{"compound": "Mn4Al3Ga9", "space_group": "P2/m", "method": "DFT-PBEsol", "cell volume (16 atoms) [Å³]": 253.7}
{"compound": "Y6O6(CN2)2Te", "space_group": "P-3m1", "method": "DFT (r2SCAN)", "volume of the conventional unit cell (Z = 1) [Å³]": 289.9}
{"compound": "BaCd2", "space_group": "Imma", "method": "DFT-PBEsol", "volume of the conventional unit cell (Z = 4) [Å³]": 362.4}
{"compound": "Mg2LiIr3In2", "space_group": "P-4m2", "method": "DFT-PBEsol", "unit-cell volume (8 atoms) [Å³]": 127.6, "volume per atom [Å³]": 15.95}
{"compound": "Tl2RaGeTe4", "space_group": "P21/c", "method": "DFT (r2SCAN)", "unit cell volume [Å³]": 1252, "number of atoms in the cell": 32}
{"compound": "SnSi2Ge3", "space_group": "I-4m2", "method": "DFT (LDA)", "unit-cell volume [Å³]": 271.2, "number of atoms in the cell": 12}
{"compound": "CoB", "space_group": "Pnma", "method": "r²SCAN+rVV10", "unit-cell volume [Å³]": 60.08, "number of atoms in the cell": 8, "volume per atom [Å³]": 7.510}
{"compound": "La3Ag4Zn2", "space_group": "C2/m", "method": "DFT (r2SCAN)", "cell volume V [Å³]": 431.3, "number of formula units Z": 2, "volume per atom [Å³]": 23.96}
{"compound": "YIrAs", "space_group": "I41md", "method": "DFT-PBEsol", "cell volume V [Å³]": 236.4, "number of atoms in the cell": 12}
{"compound": "Sr2FeI6", "space_group": "Fm-3m", "method": "MACE-MPA-0 (machine-learned potential)", "conventional cell volume [Å³]": 1381, "number of formula units Z": 4, "volume per atom [Å³]": 38.36}
{"compound": "Li4HgP2", "space_group": "R-3m", "method": "PET-OMAD-S (machine-learned potential)", "unit cell volume (hexagonal axes) [Å³]": 387.2, "number of formula units Z": 3}
{"compound": "NiPtF6", "space_group": "Fm-3m", "method": "r²SCAN+U", "cell volume V (32 atoms) [Å³]": 482.6}